1. ordered Sr<sub>0.5</sub>Ca<sub>0.5</sub>O (space group I4<sub>1</sub>/amd, #141), Li substituting for Ca, in the growth limit that most favours this defect: r2SCAN with HSE06 band edges formation energy with Fermi level at valence band top (charge +1) 1.48 eV, formation energy with Fermi level at valence band top (charge 0) 1.62 eV, formation energy with Fermi level at valence band top (charge -1) 2.49 eV
2. BaSc2Si3O10 (space group P21/m), P on Si's site, site 4f at 0.3 0.55 0.71, in the growth that favours it most: r2SCAN with HSE06 band edges (remark: further charges may be stable) formation energy with Fermi level at valence band top (charge +1) -3.37 eV
3. IrSb2 (space group P21/c), Sb vacancy, site 4e at 0.35 0.13 0.62, in the growth that favours it most: r2SCAN with HSE06 band edges (remark: further charges may be stable) formation energy with Fermi level at valence band top (charge +1) 3.00 eV, formation energy with Fermi level at valence band top (charge 0) 2.81 eV, formation energy with Fermi level at valence band top (charge -1) 3.21 eV, formation energy with Fermi level at valence band top (charge -2) 3.81 eV, formation energy with Fermi level at valence band top (charge -3) 4.70 eV
4. defect chalcopyrite ZnGa<sub>2</sub>Te<sub>4</sub> (space group I-4, #82), N substituting for Te, in the growth limit that most favours this defect: r2SCAN+rVV10 with HSE06 band edges (remark: further charges may be stable) formation energy with Fermi level at valence band top (charge 0) 2.85 eV, formation energy with Fermi level at valence band top (charge -1) 3.02 eV
5. RbAuBr4 (space group P21/c), Ba on Rb's site, in equilibrium with the phases into which the crystal would decompose: r2SCAN+rVV10 with HSE06 band edges (remark: further charges may be stable) formation energy with Fermi level at valence band top (charge +1) -1.09 eV
6. wurtzite GaN (space group P63mc), S on N's site, in the growth that favours it most: r2SCAN with HSE06 band edges (remark: further charges may be stable) formation energy with Fermi level at valence band top (charge 0) 2.57 eV
7. CaTe3O8 (space group C2/c), Te vacancy, site 8f at 0.22 0.09 0.86, in the growth that favours it most: r2SCAN with HSE06 band edges (remark: further charges may be stable) formation energy with Fermi level at valence band top (charge -3) 10.40 eV, formation energy with Fermi level at valence band top (charge -4) 12.22 eV
8. SrTiN<sub>2</sub> (space group P4/nmm, #129), native N interstitial, in the growth limit that most favours this defect: r2SCAN with HSE06 band edges formation energy with Fermi level at valence band top (charge +1) 1.68 eV, formation energy with Fermi level at valence band top (charge 0) 2.50 eV, formation energy with Fermi level at valence band top (charge -1) 4.47 eV
9. BaZr2F10 (space group C2/c), interstitial H, in the growth that favours it most: r2SCAN with HSE06 band edges formation energy with Fermi level at valence band top (charge +1) -3.81 eV, formation energy with Fermi level at valence band top (charge -1) 8.19 eV
10. ordered CdTe<sub>0.875</sub>Se<sub>0.125</sub> (space group F-43m, #216), Te on the Cd site, 16e position (0.62, 0.62, 0.62), grown under conditions most conducive to this defect: r2SCAN+rVV10 with HSE06 band edges (remark: further charges may be stable) formation energy with Fermi level at valence band top (charge +2) 0.96 eV, formation energy with Fermi level at valence band top (charge +1) 1.03 eV, formation energy with Fermi level at valence band top (charge 0) 1.31 eV
11. Ag<sub>2</sub>BeSiS<sub>4</sub> (space group I-4, #82), Li substituting for Be, in the growth limit that most favours this defect: r2SCAN with HSE06 band edges formation energy with Fermi level at valence band top (charge 0) 1.18 eV, formation energy with Fermi level at valence band top (charge -1) 1.39 eV
12. BeZnSi<sub>2</sub>P<sub>4</sub> (space group I-4, #82), Ce substituting for Zn, in the growth limit that most favours this defect: r2SCAN with HSE06 band edges formation energy with Fermi level at valence band top (charge +2) 2.06 eV, formation energy with Fermi level at valence band top (charge +1) 2.17 eV, formation energy with Fermi level at valence band top (charge 0) 3.90 eV, formation energy with Fermi level at valence band top (charge -1) 5.96 eV, formation energy with Fermi level at valence band top (charge -2) 8.39 eV
13. YMgInS4 (space group Imma), In vacancy, in the growth that favours it most: r2SCAN with HSE06 band edges formation energy with Fermi level at valence band top (charge +3) -0.70 eV, formation energy with Fermi level at valence band top (charge +2) 0.69 eV, formation energy with Fermi level at valence band top (charge +1) 1.19 eV, formation energy with Fermi level at valence band top (charge 0) 2.84 eV, formation energy with Fermi level at valence band top (charge -1) 4.20 eV
14. Cd<sub>2</sub>SnGeP<sub>4</sub> (space group I-4, #82), P vacancy defect, in the growth limit that most favours this defect: r2SCAN with HSE06 band edges formation energy with Fermi level at valence band top (charge +3) 1.39 eV, formation energy with Fermi level at valence band top (charge +2) 1.17 eV, formation energy with Fermi level at valence band top (charge +1) 0.95 eV, formation energy with Fermi level at valence band top (charge 0) 1.51 eV, formation energy with Fermi level at valence band top (charge -1) 2.36 eV
15. ordered Sb<sub>2</sub>Se<sub>1.5</sub>S<sub>1.5</sub> (space group P2<sub>1</sub>/m, #11), Se vacancy defect, 2e position (0.82, 0.25, 0.71), grown under conditions most conducive to this defect: r2SCAN+rVV10 with HSE06 band edges (remark: further charges may be stable) formation energy with Fermi level at valence band top (charge +2) -0.87 eV, formation energy with Fermi level at valence band top (charge +1) 0.44 eV, formation energy with Fermi level at valence band top (charge 0) 1.18 eV
16. anatase TiO2 (space group I41/amd), La on Ti's site, in the growth that favours it most: r2SCAN with HSE06 band edges formation energy with Fermi level at valence band top (charge +2) 3.47 eV, formation energy with Fermi level at valence band top (charge 0) 4.72 eV, formation energy with Fermi level at valence band top (charge -1) 5.79 eV
17. Bi<sub>6</sub>SiTe<sub>10</sub> (space group R-3m, #166), Bi vacancy defect, Wyckoff position 6c at (0, 0, 0.3), growth conditions giving the defect its lowest formation energy: r2SCAN+rVV10 with HSE06 band edges (remark: By its imaginary polar vibration the perfect crystal would distort at 0 K, and these numbers are for the undistorted form) formation energy with Fermi level at valence band top (charge -1) 1.58 eV
18. ordered CdSe<sub>0.5</sub>S<sub>0.5</sub> (space group P-4m2, #115), In substituting for Cd, in the growth limit that most favours this defect: r2SCAN+rVV10 with HSE06 band edges formation energy with Fermi level at valence band top (charge +1) -1.39 eV, formation energy with Fermi level at valence band top (charge 0) 0.35 eV
19. NdCuS<sub>2</sub> (space group P2<sub>1</sub>/c, #14), Cu on the Nd site, in the growth limit that most favours this defect: r2SCAN with HSE06 band edges formation energy with Fermi level at valence band top (charge -1) 2.13 eV, formation energy with Fermi level at valence band top (charge -2) 3.23 eV
20. bixbyite Y<sub>2</sub>O<sub>3</sub>, Li substituting for Y, under growth conditions most conducive to the defect, on the 8a site at (0, 0, 0): r2SCAN with HSE06 band edges formation energy with Fermi level at valence band top (charge +2) 2.12 eV, formation energy with Fermi level at valence band top (charge +1) 3.04 eV, formation energy with Fermi level at valence band top (charge -1) 5.03 eV, formation energy with Fermi level at valence band top (charge -2) 6.65 eV
21. Ca<sub>5</sub>Bi<sub>3</sub>F (space group I4/mcm, #140), O substituting for Bi, Wyckoff site 8h, x = 0.34, y = 0.84, z = 0, growth conditions giving the lowest defect formation energy: r2SCAN+rVV10 with HSE06 band edges formation energy with Fermi level at valence band top (charge +1) 1.94 eV, formation energy with Fermi level at valence band top (charge 0) 2.00 eV, formation energy with Fermi level at valence band top (charge -1) 2.45 eV
22. Ag<sub>2</sub>InAlSe<sub>4</sub> (space group I-4, #82), Mg substituting for Al, in the growth limit that most favours this defect: r2SCAN+rVV10 with HSE06 band edges formation energy with Fermi level at valence band top (charge 0) 1.19 eV, formation energy with Fermi level at valence band top (charge -1) 1.30 eV
23. KCuZrSe3 (space group Cmcm), Cu on Zr's site, in the growth that favours it most: r2SCAN with HSE06 band edges (remark: further charges may be stable) formation energy with Fermi level at valence band top (charge -2) 1.54 eV, formation energy with Fermi level at valence band top (charge -3) 2.00 eV
24. HfGeO<sub>4</sub> (space group I4<sub>1</sub>/a, #88), H interstitial, in the growth limit that most favours this defect: r2SCAN with HSE06 band edges formation energy with Fermi level at valence band top (charge +1) -1.65 eV, formation energy with Fermi level at valence band top (charge 0) 3.53 eV, formation energy with Fermi level at valence band top (charge -1) 7.04 eV